DFT results

Formula & Symmetry & Case & Theory & Remark & Result \\
\hline
Nb$_{2}$Rh$_{2}$GaSb & No. 122 & hole-type charge carriers & r2SCAN + SOC & The undoped crystal's own electrons and holes change the coefficient by 10 μV/K or more up to 10¹⁸ per cm³ at 600 K and up to 10¹⁹ at 900 K, and the second set's often at heavier doping and lower temperature too. Those values, of which some even have their sign reversed, hang on the gap, and on giving electrons and holes the same relaxation time. HSE06 gives these bands a gap of 0.91 eV & Seebeck coefficient at 300 K (doping 1e+18 per cm³) 479 μV/K; Seebeck coefficient at 300 K (doping 1e+19 per cm³) 284 μV/K; Seebeck coefficient at 300 K (doping 1e+20 per cm³) 118 μV/K; Seebeck coefficient at 300 K (doping 1e+21 per cm³) 56 μV/K \\
KMgH3 & Pm-3m & electrons & r2SCAN + SOC & - & Seebeck coefficient at 300 K (doping 1e+18 per cm³) -365 μV/K; Seebeck coefficient at 300 K (doping 1e+19 per cm³) -179 μV/K; Seebeck coefficient at 300 K (doping 1e+20 per cm³) -52 μV/K \\
C$_{4}$H$_{5}$LiO$_{2}$ & No. 15 & hole-type charge carriers & r2SCAN + SOC & - & Seebeck coefficient at 300 K (doping 1e+18 per cm³) 618 μV/K; Seebeck coefficient at 300 K (doping 1e+19 per cm³) 420 μV/K; Seebeck coefficient at 300 K (doping 1e+20 per cm³) 228 μV/K \\
RbLaO$_{2}$ & No. 166 & mobile electrons & HSE06 + SOC & - & Seebeck coefficient at 300 K (doping 1e+18 per cm³) -541 μV/K; Seebeck coefficient at 300 K (doping 1e+19 per cm³) -344 μV/K; Seebeck coefficient at 300 K (doping 1e+20 per cm³) -160 μV/K; Seebeck coefficient at 300 K (doping 1e+21 per cm³) -45 μV/K \\
CdInSbSe & No. 160 & hole-type charge carriers & r2SCAN + SOC & The undoped crystal's own electrons and holes change the coefficient by 10 μV/K or more up to 10¹⁸ per cm³ at 300 K, up to 10¹⁹ at 600 K and up to 10²⁰ at 900 K, and the second set's often at heavier doping and lower temperature too. Those values, of which some even have their sign reversed, hang on the gap, and on giving electrons and holes the same relaxation time. r2SCAN usually makes a gap too narrow. HSE06 gives these bands a gap of 0.18 eV & Seebeck coefficient at 300 K (doping 1e+18 per cm³) 92 μV/K; Seebeck coefficient at 300 K (doping 1e+19 per cm³) 141 μV/K; Seebeck coefficient at 300 K (doping 1e+20 per cm³) 58 μV/K \\
YAg3Se3 & R-3 & holes & HSE06 + SOC & - & Seebeck coefficient at 300 K (doping 1e+18 per cm³) 478 μV/K; Seebeck coefficient at 300 K (doping 1e+19 per cm³) 298 μV/K; Seebeck coefficient at 300 K (doping 1e+20 per cm³) 173 μV/K; Seebeck coefficient at 300 K (doping 1e+21 per cm³) 48 μV/K \\
ScRh$_{3}$C & No. 221 & hole-type charge carriers & HSE06 + SOC & - & Seebeck coefficient at 300 K (doping 1e+18 per cm³) -3 μV/K; Seebeck coefficient at 300 K (doping 1e+19 per cm³) 2 μV/K; Seebeck coefficient at 300 K (doping 1e+20 per cm³) 52 μV/K; Seebeck coefficient at 300 K (doping 1e+21 per cm³) 54 μV/K \\
Ca$_{2}$P$_{2}$Se$_{6}$ & No. 14 & hole-type charge carriers & r2SCAN + SOC & - & Seebeck coefficient at 300 K (doping 1e+18 per cm³) 680 μV/K; Seebeck coefficient at 300 K (doping 1e+19 per cm³) 482 μV/K; Seebeck coefficient at 300 K (doping 1e+20 per cm³) 287 μV/K; Seebeck coefficient at 300 K (doping 1e+21 per cm³) 110 μV/K \\
LaVO$_{4}$ & No. 14 & mobile electrons & HSE06 + SOC & - & Seebeck coefficient at 300 K (doping 1e+18 per cm³) -753 μV/K; Seebeck coefficient at 300 K (doping 1e+19 per cm³) -555 μV/K; Seebeck coefficient at 300 K (doping 1e+20 per cm³) -357 μV/K; Seebeck coefficient at 300 K (doping 1e+21 per cm³) -160 μV/K \\
CaSi$_{2}$O$_{5}$ & No. 2 & mobile electrons & HSE06 + SOC & - & Seebeck coefficient at 300 K (doping 1e+18 per cm³) -392 μV/K; Seebeck coefficient at 300 K (doping 1e+19 per cm³) -202 μV/K; Seebeck coefficient at 300 K (doping 1e+20 per cm³) -63 μV/K \\
PdSO$_{4}$ & No. 15 & mobile electrons & r2SCAN + SOC & The undoped crystal's own electrons and holes change the coefficient by 10 μV/K or more up to 10¹⁸ per cm³ at 900 K, and the second set's often at heavier doping and lower temperature too. Those values hang on the gap, and on giving electrons and holes the same relaxation time. r2SCAN usually makes a gap too narrow. HSE06 gives these bands a gap of 3.15 eV & Seebeck coefficient at 300 K (doping 1e+18 per cm³) -673 μV/K; Seebeck coefficient at 300 K (doping 1e+19 per cm³) -475 μV/K; Seebeck coefficient at 300 K (doping 1e+20 per cm³) -280 μV/K; Seebeck coefficient at 300 K (doping 1e+21 per cm³) -105 μV/K \\
NdCdGa & P-62m & holes & r2SCAN + SOC & The undoped crystal's own electrons and holes change the coefficient by 10 μV/K or more up to 10²⁰ per cm³ at 300 K, up to 10²¹ at 600 K and up to 10²¹ at 900 K, and the second set's often at heavier doping and lower temperature too. Those values, of which some even have their sign reversed, hang on the overlap, and on giving electrons and holes the same relaxation time. r2SCAN can close a real gap. In the DFT code and without spin-orbit coupling, HSE06 gives these bands no gap & Seebeck coefficient at 300 K (doping 1e+18 per cm³) -22 μV/K; Seebeck coefficient at 300 K (doping 1e+19 per cm³) -22 μV/K; Seebeck coefficient at 300 K (doping 1e+20 per cm³) -23 μV/K; Seebeck coefficient at 300 K (doping 1e+21 per cm³) 34 μV/K \\
La$_{3}$ScO$_{6}$ & No. 148 & hole-type charge carriers & r2SCAN + SOC & The holes are so heavy that they may hop rather than move in bands, which the calculation assumes & Seebeck coefficient at 300 K (doping 1e+18 per cm³) 753 μV/K; Seebeck coefficient at 300 K (doping 1e+19 per cm³) 555 μV/K; Seebeck coefficient at 300 K (doping 1e+20 per cm³) 357 μV/K; Seebeck coefficient at 300 K (doping 1e+21 per cm³) 165 μV/K \\
Ba$_{2}$Ta$_{2}$O$_{7}$ & No. 12 & mobile electrons & r2SCAN + SOC & - & Seebeck coefficient at 300 K (doping 1e+18 per cm³) -416 μV/K; Seebeck coefficient at 300 K (doping 1e+19 per cm³) -224 μV/K; Seebeck coefficient at 300 K (doping 1e+20 per cm³) -74 μV/K \\
NaAuSe$_{2}$ & No. 14 & mobile electrons & HSE06 + SOC & - & Seebeck coefficient at 300 K (doping 1e+18 per cm³) -627 μV/K; Seebeck coefficient at 300 K (doping 1e+19 per cm³) -429 μV/K; Seebeck coefficient at 300 K (doping 1e+20 per cm³) -240 μV/K; Seebeck coefficient at 300 K (doping 1e+21 per cm³) -83 μV/K \\
BaAg2GeSeS3 & P1 & electrons & r2SCAN + SOC & The undoped crystal's own electrons and holes change the coefficient by 10 μV/K or more up to 10¹⁸ per cm³ at 900 K, and the second set's often at heavier doping and lower temperature too. Those values hang on the gap, and on giving electrons and holes the same relaxation time. r2SCAN usually makes a gap too narrow. HSE06 gives these bands a gap of 1.46 eV & Seebeck coefficient at 300 K (doping 1e+18 per cm³) -400 μV/K; Seebeck coefficient at 300 K (doping 1e+19 per cm³) -219 μV/K; Seebeck coefficient at 300 K (doping 1e+20 per cm³) -81 μV/K; Seebeck coefficient at 300 K (doping 1e+21 per cm³) -30 μV/K \\